Fe₄O₅ (space group Cmcm, No. 63) by r²SCAN+D3 → unit cell volume 348.8 Å³, number of atoms in the cell 36, volume per atom 9.690 Å³
VOF (space group Pnma, No. 62) by r²SCAN+U → unit cell volume (12 atoms) 118.9 Å³
K₂SiH₂F₄ (space group Imm2, No. 44) by r²SCAN+rVV10 → unit cell volume 244.4 Å³, number of atoms in the cell 18
V₂W₃Sn (space group Cmmm, No. 65) by PET-OMat-S (machine-learned potential) → unit cell volume (Z = 2) 191.2 Å³
KBa₇Sr₇Gd(O₂)₁₆ (space group P1, No. 1) by r²SCAN → unit cell volume (Z = 1) 748.8 Å³, volume per atom 15.60 Å³
InAg₃ (space group Pmmm, No. 47) by SevenNet-0 (machine-learned potential) → unit cell volume (4 atoms) 77.03 Å³, volume per atom 19.26 Å³
YCr(BO₃)₂ (space group R-3, No. 148) by HSE06 → unit cell volume (hexagonal axes) 304.5 Å³, number of atoms in the cell 30
BaLaCuTiO₆ (space group P4/mmm, No. 123) by r²SCANh → unit cell volume 242.4 Å³, number of atoms in the cell 20
GeSi₅C₂ (space group Amm2, No. 38) by vdW-DF3-opt2 → unit cell volume 243.9 Å³, number of formula units Z 2
B2 NiAl by r²SCAN → unit cell volume (2 atoms) 23.48 Å³, volume per atom 11.74 Å³
SrAuSi₃ (space group I4mm, No. 107) by PET-MAD-S 1.6 (machine-learned potential) → unit cell volume (10 atoms) 194.4 Å³
Hf₃TiS₈ (space group C2/m, No. 12) by AM05 → unit cell volume 497.8 Å³, number of formula units Z 2